Computed values

At the PBEsol on HSE06 bands with spin–orbit coupling level, p-type conduction in Sb2TeSe2 in R3m (remark: The mobility isn't shown to be converged with the carriers' mesh of wavevectors; Its two meshes differ by a factor of 1.5 or more, so the mobility and what follows from it may be far off; The power factor isn't converged with the carriers' mesh of wavevectors) shows a transport effective mass along the a axis at 300 K of 0.20 m₀ and a conductivity effective mass along the c axis at 300 K of 0.31 m₀.